## GaPON$_{2}$ in Cc, temperature: 300
r2SCAN meta-GGA results
κ$_{ph}$ ∥ c (300 K, BTE, r2SCAN): 30.31 W/m-K

## Cs$_{3}$BeF$_{5}$ in I4/mcm
r2SCAN meta-GGA results
E(VB) − E(VB−1): 0.00 eV

## tetragonal SrRbH₂F in P4/mmm
CAM-B3LYP results
remark: without LO-TO splitting
highest-frequency Γ mode without LO–TO splitting: 1101 cm^-1

## bismuth indate in Pna2$_{1}$, point defect In$_{\mathrm{Bi}}$
r2SCAN with HSE06 band edges results
remark: further charges may be stable
emission FWHM at 300 K for hole capture in charge state -2: 0.60 eV

## Sn$_{8}$Bi in I4/mmm
r2SCAN meta-GGA results
⟨q$_{Bader}$⟩(Sn): 0.01 e
⟨q$_{Bader}$⟩(Bi): -0.06 e

## silicon sesquitelluride(0001) slab in P$\bar{3}$
r2SCAN meta-GGA results
surface ionization potential: 5.39 eV

## BaSr2Ag2 in P4/mbm
r2SCAN meta-GGA results
ΔH$_{f}$: -0.21 eV atom⁻¹

## dicalcium ruthenate in P2$_{1}$/c
r2SCAN meta-GGA results
ΔH$_{f}$: -2.38 eV atom⁻¹

## Pnma SrZrO$_{3}$ (001) deposited on Pm$\bar{3}$m BaSnO$_{3}$ (110), coincidence cell 2
r2SCAN+rVV10 results
W$_{sep}$: 3.19 J/m2
shortest nearest-neighbour distance across the interface: 2.06 Å
interfacial dipole: -0.408 eV

## germanous oxide in Imm2, pressure: 1 GPa
optPBE-vdW results
cell volume per atom: 19.0 Å³ per atom

## LaSc$_{5}$Ru$_{6}$ in Immm
r2SCAN meta-GGA results
K$_{0}$: 140 GPa

## CdBr in P6$_{3}$/mmc, temperature: 600, bands: hse06, carriers: holes, doping: 19
perturbation theory (r2SCAN) results
electronic dielectric constant supplied to AMSET: 4.7

## PtAu$_{5}$ in Cmmm, ε$_{biax}$ = -3.6% in the (100) plane
HISS results
cell volume per atom: 16.7 Å³ per atom

## ordered ZnSe$_{0.25}$S$_{0.75}$ in P$\bar{4}$3m, point defect S$_{\mathrm{Zn}}$, in the growth limit that most favours this defect
r2SCAN with HSE06 band edges results
formation energy in the +3 charge state with the Fermi level at the valence band maximum: 2.47 eV
formation energy in the +2 charge state with the Fermi level at the valence band maximum: 1.91 eV
formation energy in the +1 charge state with the Fermi level at the valence band maximum: 2.03 eV
formation energy in the 0 charge state with the Fermi level at the valence band maximum: 2.72 eV
formation energy in the -1 charge state with the Fermi level at the valence band maximum: 4.50 eV
formation energy in the -2 charge state with the Fermi level at the valence band maximum: 6.42 eV

## Y$_{2}$FeIr$_{4}$Ge$_{3}$ in P$\bar{4}$m2
r2SCAN meta-GGA results
⟨q$_{Bader}$⟩(Y): 1.83 e
⟨q$_{Bader}$⟩(Fe): 0.53 e
⟨q$_{Bader}$⟩(Ir): -1.25 e
⟨q$_{Bader}$⟩(Ge): 0.26 e

## Ge$_{3}$Te$_{2}$Se in Pmmn, valence-band holes
r2SCAN+SOC results
remark: The undoped crystal's own electrons and holes change the coefficient by 10 μV/K or more up to 10¹⁹ per cm³ at 600 K and up to 10²⁰ at 900 K, and the second set's often at heavier doping and lower temperature too. Those values hang on the gap, and on giving electrons and holes the same relaxation time. r2SCAN usually makes a gap too narrow. HSE06 gives these bands a gap of 0.44 eV
Seebeck coefficient (1e+19 cm⁻³ doping, 600 K): 246 uV/K
Seebeck coefficient (1e+20 cm⁻³ doping, 600 K): 145 uV/K
Seebeck coefficient (1e+21 cm⁻³ doping, 600 K): 68 uV/K